Simulation summary

Crystal & Space group & Functional & Noncollinear stabilization energy relative to the most stable collinear configuration [meV per magnetic atom] & Frozen-geometry noncollinear (NCL) energy gain [meV per magnetic atom] & E(lowest coplanar or collinear) − E(noncoplanar) [meV per magnetic atom] & Energy gain of the lowest magnetic state found (collinear or noncollinear) over the trial's own order [meV per magnetic atom] & net magnetisation per magnetic atom with non-collinear spins allowed [Bohr magnetons] & μ₀M (noncollinearity allowed) [T] \\
\hline
MgMnFe4O8 & C2/m & r²SCAN+U & 0.0 & 0.0 & 0.0 & 0.0 & 1.00 & 0.39 \\